Simulation summary

* AgAl5Co2Ni2 [Amm2]: r2SCAN magnetic moment per atom 0.15 μB per atom
* Al4GeO8 [C2/m], absolute temperature 300 K: r2SCAN lattice contribution to the thermal conductivity along a within one grain of size 100 nm 9.0 W/m-K, single-grain lattice thermal conductivity κl (b axis, 100 nm grain) 27 W/m-K, c-axis κph within one 100 nm crystallite 10 W/m-K